{"compound": "BaSrZnP2", "space_group": "No. 36", "method": "r²SCAN+rVV10 and r²SCAN", "largest longitudinal e [C/m²]": 1.37, "largest longitudinal d [pC/N]": 45.9, "largest shear d [pC/N]": 61.2, "size of hydrostatic d [pC/N]": 12.5, "largest longitudinal g [mV m/N]": 183, "largest thickness coupling k2 [%]": 16.5}
{"compound": "ordered Mg0.25Zn0.75S", "space_group": "No. 6", "method": "DFT-r2SCAN", "largest longitudinal e [C/m²]": 0.28, "largest longitudinal d [pC/N]": 3.6, "largest shear d [pC/N]": 6.7, "size of hydrostatic d [pC/N]": 0.4, "largest longitudinal g [mV m/N]": 49.8, "largest thickness coupling k2 [%]": 0.8}
{"compound": "CaTi2SnO6", "space_group": "Amm2", "method": "DFT-r2SCAN", "largest longitudinal e [C/m²]": 1.79, "largest longitudinal d [pC/N]": 21.9, "largest shear d [pC/N]": 32.5, "size of hydrostatic d [pC/N]": 17.2, "largest longitudinal g [mV m/N]": 160, "largest thickness coupling k2 [%]": 20.1}
{"compound": "CdSbP", "space_group": "No. 5", "method": "r²SCAN+rVV10 and r²SCAN", "largest longitudinal e [C/m²]": 0.24, "largest longitudinal d [pC/N]": 2.1, "largest shear d [pC/N]": 6.8, "size of hydrostatic d [pC/N]": 5.2, "largest longitudinal g [mV m/N]": 12.2, "largest thickness coupling k2 [%]": 0.7}
{"compound": "Mg2FeNbO6", "space_group": "No. 146", "method": "r²SCAN+U and HSE06", "largest longitudinal e [C/m²]": 1.93, "largest longitudinal d [pC/N]": 12.7, "largest shear d [pC/N]": 25.3, "size of hydrostatic d [pC/N]": 4.6, "largest longitudinal g [mV m/N]": 59.1, "largest thickness coupling k2 [%]": 7.3}
{"compound": "ordered MgTe0.5Se0.5", "space_group": "No. 122", "method": "r²SCAN+rVV10 and r²SCAN", "largest longitudinal e [C/m²]": 0.22, "largest longitudinal d [pC/N]": 5.1, "largest shear d [pC/N]": 8.9, "size of hydrostatic d [pC/N]": 0.0, "largest longitudinal g [mV m/N]": 79.6, "largest thickness coupling k2 [%]": 1.1}
{"compound": "Gd3MnAlS7", "space_group": "P63", "method": "r²SCAN and HSE06", "largest longitudinal e [C/m²]": 1.21, "largest longitudinal d [pC/N]": 17.6, "largest shear d [pC/N]": 17.4, "size of hydrostatic d [pC/N]": 7.7, "largest longitudinal g [mV m/N]": 103, "largest thickness coupling k2 [%]": 9.4}
{"compound": "LaTaO4", "space_group": "Cmc21", "method": "DFT-r2SCAN", "largest longitudinal e [C/m²]": 2.20, "largest longitudinal d [pC/N]": 15.4, "largest shear d [pC/N]": 20.4, "size of hydrostatic d [pC/N]": 4.5, "largest longitudinal g [mV m/N]": 55.7, "largest thickness coupling k2 [%]": 8.2}
{"compound": "MnScF7", "space_group": "No. 4", "method": "r²SCAN+U and HSE06", "largest longitudinal e [C/m²]": 0.12, "largest longitudinal d [pC/N]": 0.6, "largest shear d [pC/N]": 2.3, "size of hydrostatic d [pC/N]": 0.7, "largest longitudinal g [mV m/N]": 7.0, "largest thickness coupling k2 [%]": 0.3}
{"compound": "SnV3O8", "space_group": "No. 1", "method": "PBEsol+U", "largest longitudinal e [C/m²]": 1.79, "largest longitudinal d [pC/N]": 6.2, "largest shear d [pC/N]": 11.7, "size of hydrostatic d [pC/N]": 6.2, "largest longitudinal g [mV m/N]": 22.4, "largest thickness coupling k2 [%]": 3.4}
{"compound": "tin monoxide", "space_group": "No. 29", "method": "r²SCAN+rVV10 and r²SCAN", "largest longitudinal e [C/m²]": 0.89, "largest longitudinal d [pC/N]": 22.0, "largest shear d [pC/N]": 29.2, "size of hydrostatic d [pC/N]": 9.8, "largest longitudinal g [mV m/N]": 162, "largest thickness coupling k2 [%]": 12.2}
{"compound": "CaGa2Te4", "space_group": "No. 97", "method": "r²SCAN+rVV10 and r²SCAN", "largest longitudinal e [C/m²]": 0.00, "largest longitudinal d [pC/N]": 0.0, "largest shear d [pC/N]": 1.4, "size of hydrostatic d [pC/N]": 0.0, "largest longitudinal g [mV m/N]": 0.0, "largest thickness coupling k2 [%]": 0.0}
{"compound": "CuB2O4", "space_group": "I-42d", "method": "r²SCAN and HSE06", "largest longitudinal e [C/m²]": 0.17, "largest longitudinal d [pC/N]": 0.8, "largest shear d [pC/N]": 1.4, "size of hydrostatic d [pC/N]": 0.0, "largest longitudinal g [mV m/N]": 15.3, "largest thickness coupling k2 [%]": 0.2}
{"compound": "ordered Mg0.5Cd0.5Te", "space_group": "No. 26", "method": "r²SCAN+rVV10 and r²SCAN", "largest longitudinal e [C/m²]": 0.17, "largest longitudinal d [pC/N]": 4.8, "largest shear d [pC/N]": 9.3, "size of hydrostatic d [pC/N]": 0.6, "largest longitudinal g [mV m/N]": 60.0, "largest thickness coupling k2 [%]": 0.6}
{"compound": "HfVSi2O7", "space_group": "No. 5", "method": "r²SCAN+U and HSE06", "largest longitudinal e [C/m²]": 0.32, "largest longitudinal d [pC/N]": 1.5, "largest shear d [pC/N]": 2.5, "size of hydrostatic d [pC/N]": 1.2, "largest longitudinal g [mV m/N]": 19.5, "largest thickness coupling k2 [%]": 0.6}
{"compound": "TiNbO4", "space_group": "No. 109", "method": "PBEsol+U", "largest longitudinal e [C/m²]": 1.12, "largest longitudinal d [pC/N]": 6.2, "largest shear d [pC/N]": 15.8, "size of hydrostatic d [pC/N]": 0.5, "largest longitudinal g [mV m/N]": 8.1, "largest thickness coupling k2 [%]": 0.5}